{"compound": "HfNbFe3Al", "space_group": "R3m", "system": "double counting: fixed, bands: r2scan, kelvin: 600", "method": "r2SCAN+DMFT at 600 K with a fixed double counting, paramagnetic", "paramagnet's gap by DMFT [eV]": 0.0, "paramagnet's largest lasting local moment along one axis by DMFT [μB]": 0.86, "largest instantaneous local moment along one axis by DMFT [μB]": 1.92}
{"compound": "V2Pd3Au", "space_group": "Cm", "system": "double counting: fixed, bands: r2scan, kelvin: 600", "method": "r2SCAN+DMFT at 600 K with a fixed double counting, paramagnetic", "paramagnet's gap by DMFT [eV]": 0.0, "paramagnet's largest lasting local moment along one axis by DMFT [μB]": 0.67, "largest instantaneous local moment along one axis by DMFT [μB]": 2.11}
{"compound": "FePtBe2", "space_group": "I4/mmm, tetragonal", "system": "double counting: fixed, bands: pbesol, kelvin: 600", "method": "PBEsol+DMFT at 600 K with a fixed double counting, paramagnetic", "paramagnet's gap by DMFT [eV]": 0.0, "mass enhancement by DMFT": 2.70, "electronic heat capacity coefficient γ by DMFT, per formula unit [mJ/(mol K²)]": 31.5, "paramagnet's largest lasting local moment along one axis by DMFT [μB]": 1.40, "largest instantaneous local moment along one axis by DMFT [μB]": 2.01}
{"compound": "Zr4V3CrAs4", "space_group": "P4/mmm, tetragonal", "method": "PBEsol+DMFT at 600 K with a fixed double counting, paramagnetic", "paramagnet's gap by DMFT [eV]": 0.0, "instantaneous local moment by DMFT [μB]": 3, "lasting local moment by DMFT [μB]": 2.37}
{"compound": "γ-TiAl", "space_group": "P4/mmm", "method": "PBEsol+DMFT at 600 K with a fixed double counting, paramagnetic", "paramagnet's gap by DMFT [eV]": 0.0, "mass enhancement by DMFT": 1.32, "electronic heat capacity coefficient γ by DMFT, per formula unit [mJ/(mol K²)]": 6.0, "instantaneous local moment by DMFT [μB]": 1.664, "lasting local moment by DMFT [μB]": 0.32, "observed": "TiAl (phase not stated): band gap = 0 eV (metallic, no gap)"}
{"compound": "Cr2B3", "space_group": "Cmcm, orthorhombic", "method": "PBEsol+DMFT at 600 K with a fixed double counting, paramagnetic", "paramagnet's gap by DMFT [eV]": 0.0, "mass enhancement by DMFT": 1.52, "electronic heat capacity coefficient γ by DMFT, per formula unit [mJ/(mol K²)]": 14.9, "largest instantaneous local moment along one axis by DMFT [μB]": 2.00, "paramagnet's largest lasting local moment along one axis by DMFT [μB]": 0.60}
{"compound": "full-Heusler Mn2VSi", "system": "double counting: fixed, bands: r2scan, kelvin: 600", "method": "r2SCAN+DMFT at 600 K with a fixed double counting, paramagnetic", "paramagnet's gap by DMFT [eV]": 0.0, "mass enhancement by DMFT": 1.38, "electronic heat capacity coefficient γ by DMFT, per formula unit [mJ/(mol K²)]": 9.6, "lasting local moment by DMFT [μB]": 0.28, "instantaneous local moment by DMFT [μB]": 1.82}
{"compound": "Co3NiPdPtCu4", "space_group": "P4/mmm, tetragonal", "system": "double counting: fixed, bands: pbesol, kelvin: 600", "method": "PBEsol+DMFT at 600 K with a fixed double counting, paramagnetic", "paramagnet's gap by DMFT [eV]": 0.0, "mass enhancement by DMFT": 2.30, "electronic heat capacity coefficient γ by DMFT, per formula unit [mJ/(mol K²)]": 73.5, "paramagnet's largest lasting local moment along one axis by DMFT [μB]": 1.03, "largest instantaneous local moment along one axis by DMFT [μB]": 1.70}